Simulation summary

LaSi2TaO8 (I-4m2) was studied in MACE-MPA-0 (machine-learned potential), where its cell volume (Z = 2) equals 290.4 Å³.

Within r²SCAN+rVV10, Y4PS (C2/m) is found to have a conventional cell volume of 320.2 Å³ and a number of atoms in the cell of 12.

Within DFT (r2SCAN), the lanthanum thorium oxide La2Th5O13 (R3m) is found to have a unit cell volume (hexagonal axes, 60 atoms) of 936.6 Å³.

manganese disulfide (R-3m) was studied in r²SCAN+rVV10, where its volume of the conventional unit cell (hexagonal axes, 9 atoms) equals 167.2 Å³.

Within hybrid DFT (HSE06), intermetallic Y5Ag (P4/mmm) is found to have a volume of the conventional unit cell (6 atoms) of 185.3 Å³.

Within LAK, intermetallic AuAg9In2 (Cmmm) is found to have a cell volume (Z = 2) of 481.2 Å³ and a volume per atom of 20.05 Å³.

Within DFT-PBEsol, Al2Ga2SbBi3 (Pm) is found to have a unit cell volume of 211.9 Å³ and a number of atoms in the cell of 8.

Within DFT (r2SCAN), the magnesium iridium germanide MgIrGe2 (Cmcm) is found to have a cell volume of 266.2 Å³ and a number of atoms in the cell of 16.

Cs2HgSiO4 (I-4) was studied in r²SCAN+rVV10, where its unit cell volume (Z = 2) equals 295.2 Å³.

HfTi2Nb2Sn2B8 (P-6m2) was studied in DFT (r2SCAN), where its cell volume equals 172.8 Å³ and its number of formula units Z equals 1.

Within r²SCAN+rVV10, LiCa4B3N6 (Im-3m) is found to have a unit-cell volume of 352.2 Å³ and a number of formula units Z of 2.

GeSb2Se4 (R3m) was studied in DFT (LDA), where its cell volume (hexagonal axes, 21 atoms) equals 511.9 Å³.

the tantalum antimonide Ta2Sb (P4/nmm) was studied in DFT (r2SCAN), where its unit cell volume (6 atoms) equals 129.5 Å³ and its volume per atom equals 21.58 Å³.

Within PET-MAD-S 1.6+D3(BJ) (machine-learned potential), P2S (P21/m) is found to have a cell volume V of 115.9 Å³ and a number of formula units Z of 2.

Cs2Cd2AsTeCl (I4mm) was studied in DFT (r2SCAN), where its unit cell volume equals 485.1 Å³ and its number of atoms in the cell equals 14.

intermetallic PtPd3Ni4 (I4/mmm) was studied in DFT-PBEsol, where its conventional cell volume (Z = 2) equals 202.7 Å³.

Within DFT (LDA), intermetallic AgPt (P4/mmm) is found to have a volume of the conventional unit cell of 30.60 Å³ and a number of atoms in the cell of 2.

Within DFT (r2SCAN), LiF·2H2O (Pna21) is found to have a cell volume V of 277.4 Å³ and a number of atoms in the cell of 32.

NaH2F2(BF4) (C2) was studied in r²SCAN+rVV10, where its unit cell volume (Z = 2) equals 237.4 Å³.

the gadolinium cobalt iridium boride GdCo2IrB2 (Cmmm) was studied in DFT (r2SCAN), where its unit cell volume (Z = 2) equals 140.8 Å³.

intermetallic Na2SnBi (P4/mmm) was studied in DFT-PBEsol, where its cell volume V (8 atoms) equals 213.4 Å³.

Within r²SCAN+rVV10, Zr3Ni2Si3Ge (Cm) is found to have a unit cell volume of 278.4 Å³, a number of atoms in the cell of 18 and a volume per atom of 15.47 Å³.

elpasolite Cs2KAlF6 was studied in PET-OMAD-S (machine-learned potential), where its volume of the unit cell (40 atoms) equals 689.1 Å³ and its volume per atom equals 17.23 Å³.

Within BEEF-vdW, La6Ag3Au (Amm2) is found to have a unit cell volume (20 atoms) of 606.5 Å³.

Within PET-OMAD-S (machine-learned potential), the indium gallium aluminum antimonide In2Ga2AlSb5 (C2221) is found to have a volume of the unit cell of 1239 Å³, a number of atoms in the cell of 40 and a volume per atom of 30.99 Å³.

CaIn2Se4 (I422) was studied in r²SCAN+D3(BJ)-ATM, where its cell volume V (14 atoms) equals 383.5 Å³.

intermetallic DyNiIn (P-62m) was studied in DFT (r2SCAN), where its unit cell volume (Z = 3) equals 178.4 Å³.

Within DFT (LDA), Ge3Se5O (P1) is found to have a unit cell volume (Z = 1) of 210.6 Å³ and a volume per atom of 23.40 Å³.

ZrSiC2 (P63mc) was studied in r²SCAN+D3(BJ), where its unit cell volume (Z = 2) equals 105.4 Å³.

Sr7GdAg8SiO4(AsO4)7 (Cm) was studied in DFT (r2SCAN), where its unit-cell volume (112 atoms) equals 1637 Å³.

Within DFT (r2SCAN), the strontium titanium oxide SrTiO (Ibam) is found to have a unit cell volume of 2500 Å³ and a number of formula units Z of 48.

W2AlGaSe8 (Cm) was studied in DFT-PBEsol, where its conventional cell volume equals 502.1 Å³, its number of formula units Z equals 2 and its volume per atom equals 20.92 Å³.